{"formula": "cubic perovskite O3PbSn", "sg": "#221", "xc": "SCAN", "conventional cell volume (Z = 1) [Å³]": 67.00, "volume per atom [Å³]": 13.40}
{"formula": "tetragonal CrF2O", "sg": "#141", "xc": "r2SCAN+U", "conventional cell volume (Z = 8) [Å³]": 489.6}